Stillinger-Weber (force field) predicts that Hg8S5Te3 (space group #156) has a cell volume V of 446.8 Å³, a number of formula units Z of 1 and a volume per atom of 27.93 Å³.
r2SCAN gives ThRb5F9 (space group #36) a unit cell volume of 1200 Å³ and a number of atoms in the cell of 60.
r2SCAN gives AuBaSF (space group #67) a unit-cell volume of 356.6 Å³ and a number of formula units Z of 4.
r2SCAN predicts that Au4Cu2Y3 (space group #12) has a cell volume (18 atoms) of 369.7 Å³.